Computed values

formula  space group  case  functional  remark  result
Zr0.625Sn0.375O2  Pbcn  randomly substituted solid solution  r2SCAN  -  V/N 12.2 Å3/atom
Cs2TeI6  Fm-3m  interstitial H  r²SCAN+rVV10 with HSE06 band edges  further charges may be stable  zero-phonon line for hole capture in charge state 0 1.00 eV; reorganisation energy λ for hole capture by a centre of charge 0 0.45 eV; average phonon energy for hole capture in charge state 0 14 meV; S (Huang–Rhys, lower bound) for h⁺ capture at q = 0 33.1; crossing-point barrier for nonradiative multiphonon hole capture by the center in charge state 0 0.17 eV; vertical emission energy for radiative hole capture by the 0 state 0.55 eV
Mg4CdSe5  P3m1  -  r²SCAN+rVV10  -  per-atom electron population of the occupied Cd(4d) states 10; occupied Cd 4d band center relative to the valence band maximum -7.68 eV; per-atom electron population of the occupied Se(4p) states 5.4; occupied Se 4p band center relative to the valence band maximum -1.93 eV
NpBr2Cl3  Imm2  -  r²SCAN+rVV10  -  avg. Bader vol. (Np) 17.8 Å3; avg. Bader vol. (Br) 40.0 Å3; avg. Bader vol. (Cl) 33.6 Å3